First-principles data

zircon-type lanthanum vanadate, temperature: 600 by Boltzmann equation in PET-MAD (on a structure that the potential relaxed and DFT didn't) => mean lattice thermal conductivity at 600 K by the Boltzmann equation in a learned potential 3.40 W/(m K), lattice thermal conductivity in its best direction at 600 K by the Boltzmann equation in a learned potential 4.60 W/(m K), lattice thermal conductivity in its worst direction at 600 K by the Boltzmann equation in a learned potential 2.80 W/(m K), ratio of the best direction's lattice thermal conductivity to the worst's at 600 K by the Boltzmann equation in a learned potential 1.63, mean lattice thermal conductivity with one isotope of each element at 600 K by the Boltzmann equation in a learned potential 3.40 W/(m K), mean width of the phonons, as a share of their frequency, at 600 K by the Boltzmann equation in a learned potential 5.0 %